Calculated properties

| Crystal | Theory | Remark | Relative formation volume ΔVf/V_elements [%] | Energy of formation ΔEf [eV/atom] | E(compound) − E(competing phases) [eV/atom] |
|---|---|---|---|---|---|
| Cu7In3 with 14 of 28 Cu atoms replaced by Pt and 5 of 12 In atoms by Pb | r2SCAN | it fails the test of stability | -7.96 | -0.240 | 0.081 |
| Au5Sn with 10 of 20 Au atoms replaced by Fe and 2 of 4 Sn atoms by Ga | r2SCAN | it fails the test of stability | -1.61 | 0.0638 | 0.1381 |